{"formula": "Ta-W compound TaW₇", "sg": "Im3̄m", "case": "interstitial N atom (Nᵢ)", "xc": "r2SCAN meta-GGA", "volume that one added N atom takes up [Å³]": 8.8, "change of the cell's net moment with one N atom added [μB]": 0.00}